DFT results

When Bi2Sn2O7 (phase not stated) is measured, the optical gap is 2.75 eV (Tauc plot, hydrothermal powder, UV-vis diffuse reflectance). Bi2Sn2O7 (P41212) was studied in HSE06, where its calculated E$_{g}$ equals 3.75 eV. Mg3CdS4 (P-43m) was studied in r2SCAN (remark: signs depend on the cell's orientation), where its electronic contribution to the electro-optic coefficient r41 equals -0.85 pm/V. Within r2SCAN, strontium iron rhodium silicide (SrFeRhSi$_{2}$) (I$\bar{4}$m2, No. 119) is found to have an incompressibility of 78 GPa. Y3VO6 (Cmc21) was studied in r²SCAN+U, where its linear pressure coefficient of E$_{g}$ equals -6.5 meV/GPa, its calculated hydrostatic deformation potential of the gap (dE_g/dlnV) equals 0.84 eV, its calculated derivative of the smallest direct gap with respect to ln V equals 0.46 eV, its normalized volume derivative of the magnetic moment, (V/M)(dM/dV) equals 0.18 and its bulk modulus −V(∂P/∂V) equals 129 GPa. Within r2SCAN, lanthanum rhodium bismuth antimonide (La$_{2}$Rh$_{4}$Bi$_{3}$Sb) (P$\bar{4}$m2, No. 115) is found to have a plasma energy ħω_p of 3.46 eV, an rms Fermi velocity ⟨v_F²⟩^(1/2) of 4.40 ×10⁵ m/s, a ρ·λ of 19.2 ×10⁻¹⁶ Ω m², a lowest plasma frequency ω$_{p}$ of 2.43 eV, a plasma frequency along the direction where it is highest of 3.88 eV and a resistivity × MFP along the best axis of 15.8 ×10⁻¹⁶ Ω m². SrYCuSTe$_{2}$ (Cmcm, No. 63) was studied in rSCAN (remark: doubtful: it includes the strain energy of another functional's geometry), where its E$_{form}$ equals -1.58 eV atom⁻¹. BaMg2AuCd (I4mm) was studied in PBEsol, where its V/N equals 26.3 A^3/atom. rubidium indium thallium selenide (RbIn$_{2}$TlSe$_{4}$) (P$\bar{6}$m2, No. 187) was studied in HSE06, where its density equals 6.193 g/cc, its avg. NN distance r$_{NN}$ equals 2.930 angstrom, its lattice parameter a equals 4.068 angstrom, its c lattice constant equals 15.63 angstrom and its mean bond length between the In site and its 6 nearest neighbours equals 2.786 angstrom. CuAuTe2 (I-42d) was studied in r²SCAN+rVV10, where its Cu 3d orbital occupancy per atom equals 9.7, its centroid of the occupied Cu 3d PDOS (E$_{F}$ = 0) equals -2.86 eV, its Au 5d orbital occupancy per atom equals 9.6, its centroid of the occupied Au 5d PDOS (E$_{F}$ = 0) equals -4.35 eV, its Te 5s orbital occupancy per atom equals 1.8 and its centroid of the occupied Te 5s PDOS (E$_{F}$ = 0) equals -11.56 eV. Within r²SCAN+U and HSE06, NdFe3(BO3)4 (R32) is found to have a strongest IR peak position of 1199 cm⁻¹, an intensity of the strongest IR band of 6916 km/mol, a sum of infrared (IR) band intensities of 22532 km/mol and a highest LO frequency of the IR-active modes of 1427 cm⁻¹. Within PBEsol, with HSE06's band energies, SiSe2 (P42/nmc) is found to have a hole weighted mobility μ$_{w}$ (mobility × DOS mass^(3/2)) of 200 cm2/V·s and an in-plane hole mobility (ab plane of a tetragonal, trigonal or hexagonal crystal) of 28 cm2/V·s. silver tin selenide (Ag$_{4}$Sn$_{3}$Se$_{8}$) (R$\bar{3}$m, No. 166) was studied in r²SCAN+rVV10, where its incompressibility equals 61 GPa. lead tin mercury telluride (Pb$_{3}$Sn$_{2}$HgTe$_{6}$) (Pm, No. 6) was studied in BLYP, where its density of states within about 0.4 eV of the Fermi energy equals 0.197 states/eV per atom. K2ZnO2 (Ibam) was studied in r2SCAN, where its rms vibrational amplitude of potassium along a single axis at T = 298 K equals 0.153 angstrom, its rms vibrational amplitude of zinc along a single axis at T = 298 K equals 0.117 angstrom and its rms vibrational amplitude of oxygen along a single axis at T = 298 K equals 0.125 angstrom. zirconium titanium bismuth arsenide (Zr$_{2}$Ti$_{2}$BiAs) (I4mm, No. 107) was studied in r2SCAN, where its average volume of zirconium atoms by Bader partitioning equals 17.4 Å³, its average volume of titanium atoms by Bader partitioning equals 13.9 Å³, its average volume of bismuth atoms by Bader partitioning equals 30.9 Å³ and its average volume of arsenic atoms by Bader partitioning equals 25.0 Å³. calcium indium bromide (Ca$_{3}$In$_{2}$Br$_{8}$) (C2/m, No. 12) was studied in r²SCAN+rVV10, where its m$_{e}$* equals 0.73 m0. Within r²SCAN+rVV10, Ta2WS6 (C2/m) is found to have a Ta 5d orbital occupancy per atom of 3.7, a W 5d orbital occupancy per atom of 5.0, a centroid of the occupied W 5d PDOS (E$_{F}$ = 0) of -3.35 eV, a S 3p orbital occupancy per atom of 4.4 and a centroid of the occupied S 3p PDOS (E$_{F}$ = 0) of -3.70 eV. KFeO$_{2}$ (potassium monoferrite) (Pbca, No. 61) was studied in PBEsol (remark: in its own antiferromagnetic order), where its net magnetic moment μ equals 0.00 μB/atom. Within r²SCAN+U, calcium lanthanum iron oxide (Ca$_{2}$LaFe$_{3}$O$_{8}$) (Pmc2$_{1}$, No. 26) is found to have an E$_{form}$ of -2.60 eV atom⁻¹. Li$_{2}$In$_{2}$AlGe$_{2}$As (Imm2, No. 44) was studied in r2SCAN, where its shear elastic modulus equals 41 GPa and its modulus of elasticity equals 98 GPa. lanthanum manganese copper phosphide (La$_{2}$Mn$_{3}$Cu$_{9}$P$_{7}$) (P$\bar{6}$, No. 174) was studied in r2SCAN (remark: the magnetic order is undecided), where its largest atom-resolved magnetic moment equals 3.97 μ_B, its spontaneous magnetization equals 0.18 T, its unsigned degree of spin polarisation at E$_{F}$ equals 5 % and its min(E$_{non}$-FM) − E$_{FM}$ equals -140 meV per magnetic atom. Ba3SrNi (Pm-3m) was studied in r2SCAN (remark: metallic, and in good metals electrons carry most of the heat), where its B/G ratio equals 1.62, its longitudinal elastic wave velocity (v$_{l}$) equals 2.67 km s⁻¹, its sound velocity v$_{T}$ (shear mode) equals 1.55 km s⁻¹, its mean acoustic wave velocity equals 1.72 km s⁻¹, its Debye temperature equals 139 K and its minimum phonon thermal conductivity equals 0.24 W/(m·K). Within r²SCAN with hybrid band edges, GaN with an a-La$_{0.8}$Si$_{0.2}$O$_{1.6}$ overlayer (remark: a learned potential made the glass) is found to have a valence band offset (VBO, hole barrier) of 0.407 eV. Rb$_{2}$TcCl$_{6}$ (rubidium hexachlorotechnetate) (Fm$\bar{3}$m, No. 225) was studied in r²SCAN+rVV10, where its E$_{form}$ equals -1.75 eV atom⁻¹. Within BLYP, YSO (C2/m) (Cm order with 54% unlike pairs) is found to have a V/N of 19.1 A^3/atom. SnTaGe2 (Pmc21) was studied in HSE12, where its lowest optical phonon frequency at Γ (imaginary shown as negative) equals 11.19 cm⁻¹. Within r2SCAN, Ti6BN3 (P21/m) is found to have a V/N of 11.4 A^3/atom. Within r2SCAN, the Sr-La-Co compound SrLa$_{8}$Co$_{4}$ (I4/m, No. 87) is found to have an elastic tensor component C$_{16}$ of -0.2 GPa. Holes in Na$_{3}$Sn$_{2}$ClF$_{6}$ (R$\bar{3}$c, No. 167) was studied in r²SCAN+SOC, where its S at carrier concentration 1e+18 cm⁻³ and T = 600 K equals 744 μV K⁻¹, its S at carrier concentration 1e+19 cm⁻³ and T = 600 K equals 546 μV K⁻¹, its S at carrier concentration 1e+20 cm⁻³ and T = 600 K equals 347 μV K⁻¹ and its S at carrier concentration 1e+21 cm⁻³ and T = 600 K equals 149 μV K⁻¹. Within r²SCAN+U+rVV10, FeBr$_{2}$Cl (Imm2, No. 44) is found to have a net magnetic moment μ of 0.00 μB/atom. the Ni(111)–W$_{2}$C(101) interface was studied in r²SCAN+rVV10, where its interfacial distance equals 1.64 angstrom. BiFeVO5 (P-1) was studied in r²SCAN+U, where its V/N equals 13.8 A^3/atom.